Calculated properties

crystal, symmetry, functional, spin polarization of the current [%]
monoclinic TlNi(SO4)2, "C2/m, no. 12", r²SCAN+U, 100